Ta5Nb4Rh2 (space group C2/m) / r2SCAN / bulk modulus B 211 GPa
Ni4PdS8 (space group F-43m, No. 216) / HSE06 / near-Fermi-level density of states (DOS, window half-width ≈ 0.4 eV) 0.214 states/eV per atom
AuPd5As (space group P4/mmm, No. 123) / r2SCAN / average interband ε₂ between 800 and 2500 nm 48
C11H9N5S (space group P-1) / r2SCAN+rVV10 shifted to the HSE06 gap / calculated absorption edge offset above E_g 0.00 eV / direct optical absorption onset E_onset at 10 μm⁻¹ 2.83 eV / α at 589 nm (direct transitions only) 0.00 per μm / photovoltaic efficiency limit of a 0.5 μm film from direct optical transitions 10.0 %
Ca2Cu2Si (space group C2/c) / vdW-DF2 / near-Fermi-level density of states (DOS, window half-width ≈ 0.2 eV) 0.342 states/eV per atom
YSr3O (space group Pm-3m, No. 221) / PBEsol / ν_H 0.296
Ca2Mn2O7 (space group P-1) / r2SCAN+U / volume per atom 13 A^3/atom
In2Zn2MgSr (space group P-3m1, No. 164) / r2SCAN / bulk modulus B 47 GPa
MnSc2TeO8 (space group Cmmm), at 600 K / r2SCAN+U / third- to second-order force ratio F_3/F_2 in percent at classical thermal displacements 19 / percentage contribution of four-phonon processes to the scattering of heat-carrying phonons 9 / Wigner coherence term as a percentage of total κ_L 7
Ga2Cu2Te3S(20-1) slab (space group C2, No. 5), terminated by Te over Ga, from the bulk band edges / r2SCAN+rVV10 / surface electron affinity 4.0 eV
RbCuZrS3 (space group Cmcm) / r2SCAN / enthalpy of formation -1.5 eV per atom
ZnAu2MgSr2 (space group Ibam, No. 72) / r2SCAN / imaginary part of the interband dielectric function at 3 eV 4.7 / imaginary part of the interband dielectric function at 5 eV 4.6
uranium nitride (space group R-3m, No. 166) / r2SCAN / imaginary part of the interband dielectric function at 0.5 eV 27 / imaginary part of the interband dielectric function at 0.75 eV 24 / imaginary part of the interband dielectric function at 1 eV 25 / imaginary part of the interband dielectric function at 1.25 eV 20 / imaginary part of the interband dielectric function at 1.5 eV 17 / imaginary part of the interband dielectric function at 2 eV 22
BaScCuSe3 (space group Cmcm), on the lattice of BaScCuS3 / HSE06 / calculated minimum direct band gap 1.605 eV
PtIr (space group P4/nmm, No. 129) / r2SCAN / reflectance at a wavelength of 450 nm 74 % / reflectance at a wavelength of 550 nm 76 % / reflectance at a wavelength of 633 nm 78 % / reflectance at a wavelength of 650 nm 79 %
Bi2PtMg6 (space group P-62m, No. 189) / r2SCAN / imaginary part of the interband dielectric function at 3 eV 15 / imaginary part of the interband dielectric function at 5 eV 5.4